When C40Si39Ti in Pm, no. 6 (wavelength: 355, thickness: 2000, diameter: 80, bias: 5, gap: HSE06, bands: semilocal) is calculated with HSE06, without spin-orbit coupling, the calculated band gap in the photodiode is 2.64 eV.
We ran HSE06, with r2SCAN's spin-orbit correction on double perovskite Ba2MgO6W and found that its calculated band gap in the photodiode is 4.39 eV.